Simulation summary

Calculations on MgHgCd2S4 (No. 121) with DFT-r2SCAN yield a density of 4.83 g/cc, an energy relative to competing phases of 20 meV atom⁻¹ and an E_coh of 2.88 eV/atom.